Simulation summary

1. Y5Al2Bi (I4/mcm, tetragonal): r2SCAN+rVV10 formation energy from the elements -0.56 eV atom⁻¹